Y2SnC [R-3m]; DFT (r2SCAN); carbon 2p band centre (filled states only, Fermi level at zero): -1.65 eV
Co2AuTa4Se12 [C2/m]; r²SCAN+rVV10; selenium 4p band centre (filled states only, Fermi level at zero): -3.89 eV
silver gallium telluride (AgGaTe2) [R3m]; r²SCAN+rVV10; tellurium 5s band centre (filled states only, Fermi level at zero): -11.92 eV; 5p-projected electron count per Te site in the occupied bands: 4.4; tellurium 5p band centre (filled states only, Fermi level at zero): -3.32 eV
La2CuBi4 [P-4m2]; r²SCAN+rVV10; bismuth 6s band centre (filled states only, Fermi level at zero): -10.59 eV; 6p-projected electron count per Bi site in the occupied bands: 3.4; bismuth 6p band centre (filled states only, Fermi level at zero): -2.14 eV
NbHf3C2As2 [P3m1]; DFT (r2SCAN); arsenic 4s band centre (filled states only, Fermi level at zero): -11.23 eV; 4p-projected electron count per As site in the occupied bands: 3.7; arsenic 4p band centre (filled states only, Fermi level at zero): -3.21 eV
ZrCuNaTe2S [C2/m]; DFT (r2SCAN); tellurium 5p band centre (filled states only, Fermi level at zero): -3.17 eV; 3p-projected electron count per S site in the occupied bands: 4.9; sulfur 3p band centre (filled states only, Fermi level at zero): -4.31 eV
PdGeTe4 [P2/m]; r²SCAN+rVV10; tellurium 5s band centre (filled states only, Fermi level at zero): -11.56 eV; 5p-projected electron count per Te site in the occupied bands: 4.1; tellurium 5p band centre (filled states only, Fermi level at zero): -3.33 eV